{"compound": "C13H16Cl2N4O4S", "space_group": "P-1", "method": "r²SCAN+rVV10", "energy above the convex hull [meV/atom]": 304, "E_coh [eV per atom]": 4.60, "crystal density [g/cc]": 1.63}